Calculated properties

r2SCAN+U+rVV10 gives Rb3Mn2SnCl9 (space group P-3m1) a conventional cell volume (15 atoms) of 418.5 Å³.

DFT-PBEsol gives Ba4Zn6TlCdSn8 (space group I-42m) a unit cell volume of 1038 Å³, a number of atoms in the cell of 40 and a volume per atom of 25.96 Å³.

MACE-MPA-0 (machine-learned potential) predicts that YRh2Sn (space group No. 139) (remark: doubtful: it relaxed to a cell whose proportions differ from the given one's by over 8%) has a unit-cell volume (Z = 2) of 148.2 Å³.

DFT-r2SCAN gives Mg4Pd5 (space group I4/mmm) a unit cell volume (Z = 2) of 279.7 Å³ and a volume per atom of 15.54 Å³.

DFT-PBEsol predicts that ScZr4Tl (space group Cmmm) has a cell volume (Z = 2) of 265.2 Å³ and a volume per atom of 22.10 Å³.

DFT-r2SCAN gives BaMgGe (space group Pnma) a volume of the conventional unit cell (Z = 4) of 340.9 Å³.

PET-OMat-S (machine-learned potential) gives NiAgCu4Al2 (space group No. 160) a unit cell volume (hexagonal axes) of 311.2 Å³ and a number of formula units Z of 3.

SevenNet-l3i5 (machine-learned potential) predicts that Ti5NbNi6 (space group No. 71) has a volume of the unit cell (Z = 2) of 330.5 Å³.

DFT-PBEsol gives MgBeHg4S6 (space group No. 8) a cell volume (24 atoms) of 541.3 Å³ and a volume per atom of 22.55 Å³.

SevenNet-0 (machine-learned potential) predicts that SnSi3 (space group No. 160) has a volume of the conventional unit cell (hexagonal axes) of 281.4 Å³ and a number of formula units Z of 3.

HISS predicts that Hf4PtZn (space group No. 65) has a conventional cell volume (12 atoms) of 235.4 Å³.

DFT-PBE gives Ta3NbP4 (space group No. 5) a conventional cell volume of 255.1 Å³ and a number of formula units Z of 2.